Simulation summary

We ran r2SCAN on In3La4 in R-3 and found that its distance to the convex hull is 38 meV atom⁻¹, its crystal binding energy relative to isolated atoms is 3.83 eV atom⁻¹, its D(EF) is 0.82 per eV per atom, its band value of the electronic specific heat coefficient is 13.44 mJ/(mol K²) and its mass density is 6.79 g cm⁻³.